* Bi2Fe4O9 (P21/c, #14): PBE+U unit cell volume (Z = 2) 426.9 Å³
* Bi3Sb5O4S8 (Imm2): r2SCAN+D3(BJ) unit cell volume 817.0 Å³, number of formula units Z 2
* CuIn3Sb2Te2 (P-4m2, #115): SG4 unit cell volume (8 atoms) 256.1 Å³
* Cu2CoSn (Fm-3m): DFT (r2SCAN) unit cell volume 218.4 Å³, number of formula units Z 4